* ordered Ba0.5Sr0.5Ga (P4/mmm, #123): DFT-r2SCAN 450 nm reflectance 60 %, 550 nm reflectance 59 %, 633 nm reflectance 58 %, 650 nm reflectance 58 %
* Ti6NiGa2 (P-62m, #189): DFT-r2SCAN size of the Ga NMR quadrupolar coupling C_Q 41.9 MHz, highest NQR transition frequency for Ga 21.0 MHz
* ordered Ga0.5Al0.5F3 (R-3, #148), Ga-site Pm (Pm_Ga): r2SCAN with HSE06 band edges (remark: further charges may be stable; 4f levels left out) trap level E_t − E_v (0/1+) 2.18 eV, trap depth E_c − E_t (0/1+) 6.74 eV, trap level E_t − E_v (2-/0) 8.57 eV
* NaAgRuCl6 (P312, #149): CAM-B3LYP magnetic moment per atom 0.22 Bohr magnetons per atom
* Nb3W2Mo (Imma, #74): DFT-r2SCAN real relative permittivity (n² − k²) at 633 nm -4.2, imaginary part of the dielectric function at 633 nm 19
* FeIrRhGe (F-43m, #216): PBEsol+DMFT largest long-lived d-shell local moment in the paramagnetic state 2.788 μB, largest instantaneous d-electron local moment 2.928 μB
* Bi3NbO7 (P-1, #2), hole-type charge carriers: r2SCAN + spin-orbit coupling Seebeck coefficient α for a doping density of 1e+18/cm³ at 600 K 686 μV K⁻¹, Seebeck coefficient α for a doping density of 1e+19/cm³ at 600 K 488 μV K⁻¹, Seebeck coefficient α for a doping density of 1e+20/cm³ at 600 K 295 μV K⁻¹, Seebeck coefficient α for a doping density of 1e+21/cm³ at 600 K 118 μV K⁻¹
* Pt2Te2Cl3F (P1, #1): r2SCAN+rVV10 average electron effective mass 0.58 m₀
* Li2Mg3PuO6 (C2/m, #12): DFT-HSE06 computed electronic band gap 3.55 eV
* (001) BaBi2S4 surface (Cmcm, #63), terminated by S over Bi, from the bulk band edges: r2SCAN+rVV10 surface electron affinity 4.58 eV
* CaRuBO5 (C2/c, #15): r2SCAN shifted to the HSE06 gap computed onset–gap separation (E_onset − E_gap) 0.26 eV, direct absorption onset at α = 10 μm⁻¹ 2.34 eV, direct contribution to the absorption coefficient at 589 nm 0.00 per μm, ideal solar cell efficiency η (thickness L = 0.5 μm, direct absorption) 16.0 %
* Tl3PaPu3Se8 (R-3m, #166): r2SCAN+rVV10 magnetic moment per atom 0.00 Bohr magnetons per atom
* Cd3S2Se (R3m): N12 volume 26.0 A^3/atom
* SrScO(BO3) (Pnma, #62), temperature: 300 K: DFT-r2SCAN a-axis κ_ph within one 100 nm crystallite 3.0 W/(m·K), lattice contribution to the thermal conductivity along b within one grain of size 100 nm 6.4 W/(m·K), c-axis lattice thermal conductivity of a single 100 nm grain 2.9 W/(m·K)
* CaZnMn3Si5O15 (P-1, #2): r2SCAN+U average electron effective mass 0.46 m₀
* AlGaP (Al fraction 0.625)/Al0.875Ga0.125As0.0625P0.9375 interface (substrate: GaAs0.3125P0.6875(001)): HSE06 + spin-orbit coupling barrier height for electrons going from Al0.625Ga0.375P to Al0.875Ga0.125As0.0625P0.9375 -0.112 eV, barrier height for holes going from Al0.625Ga0.375P to Al0.875Ga0.125As0.0625P0.9375 0.121 eV, computed band gap E_g of Al0.625Ga0.375P 2.144 eV, computed band gap E_g of Al0.875Ga0.125As0.0625P0.9375 2.153 eV
* La2Pb2S3OCl2 (Pm): DFT-HSE06 ΔE_f -1.87 eV atom⁻¹
* Cs3RhCl6 (C2/m, #12): r2SCAN+rVV10 conduction-band effective mass 16° off the bc-plane normal 1.3 m₀, electron effective mass along a direction 16° from [001] 2.2 m₀, m_e* along b 2.2 m₀
* CuAlZrS4 (Imma, #74), electrons in the conduction band: HSE06 + spin-orbit coupling Seebeck coefficient α for a doping density of 1e+18/cm³ at 600 K -455 μV K⁻¹, Seebeck coefficient α for a doping density of 1e+19/cm³ at 600 K -264 μV K⁻¹, Seebeck coefficient α for a doping density of 1e+20/cm³ at 600 K -115 μV K⁻¹
* CoP3O9 (Pccn, #56): DFT-HSE06 computed smallest direct gap 3.28 eV
* Y2Mg15Zn2 (R-3m, #166): DFT-r2SCAN 450 nm reflectance 77 %, 550 nm reflectance 75 %, 633 nm reflectance 74 %, 650 nm reflectance 74 %
* FeRh4Zn2Sn (P4/mmm, #123): DFT-r2SCAN Fe local moment 3.48 μB, Rh local moment 0.33 μB
* GdPt4In (F-43m, #216): DFT-r2SCAN plasma energy ħω_p 3.57 eV, r.m.s. Fermi speed 3.98 ×10⁵ m/s, resistivity–mean free path product (ρλ) 16.2 ×10⁻¹⁶ Ω m², current spin polarization 6 %
* Fm-3m KCl(100) on I-42d CuAlTe2(001), fit 3: r2SCAN+rVV10 work of separation per unit area 0.145 J/m2, shortest film–substrate distance 3.71 Å, interface dipole -0.102 eV
* MoPd3 (P63/mmc): PET-OMat-S (machine-learned potential) elastic stiffness constant C44 63.12 GPa, isotropic Poisson ratio (VRH) 0.338, polycrystalline longitudinal sound velocity 5.263 km/s, transverse elastic wave velocity in the polycrystal 2.604 km/s, θ_D^el 351.8 K
* Ba2Ag5Ga3 (P-4m2, #115): DFT-r2SCAN ρ × λ (worst axis) 37.1 ×10⁻¹⁶ Ω m²
* La5Si2Bi (I4/mcm, #140): DFT-r2SCAN La 5d orbital occupancy per atom 2.2, occupied La 5d band centre relative to E_F -1.51 eV, La 4f orbital occupancy per atom 0.1, occupied La 4f band centre relative to E_F -1.33 eV, Si 3p orbital occupancy per atom 2.8, occupied Si 3p band centre relative to E_F -2.02 eV
* anatase (titania): DD-RSH-CAM computed electronic band gap 4.60 eV [measured: band gap 3.2 eV (anatase, bulk value)]
* C28H22CuN4O6 (P-1, #2): r2SCAN+rVV10 E_above_hull 240 meV per atom, E_coh per atom 5.21 eV atom⁻¹, ρ 1.63 g/cc
* ordered Hf0.75Zr0.25Mn2 (R3m, #160): DFT-r2SCAN main component V_zz of the EFG tensor at Zr 1.45 ×10²¹ V/m², (V_xx − V_yy)/V_zz at the Zr site 0.73, size of the Zr NMR quadrupolar coupling C_Q 6.17 MHz, highest NQR transition frequency for Zr 1.71 MHz
* Na3Yb2CrO6 (C2/m, #12): r2SCAN+U n-type DOS effective mass 15 m₀, effective density of states in the conduction band at 300 K 1.4e+21 cm⁻³, energy of the next same-spin conduction band above the lowest conduction band 0.08 eV, hole effective mass 9.1 m₀, hole density-of-states effective mass 17 m₀, N_v at 300 K 1.7e+21 cm⁻³
* V2PdAu (P4/mmm, #123), at the lattice parameters of V2PdCu: r2SCAN+SOC mean density of states in a window of roughly ±0.2 eV centred on E_F 0.866 states/eV per atom, Fermi velocity averaged over the Fermi surface 3.413 10⁵ m/s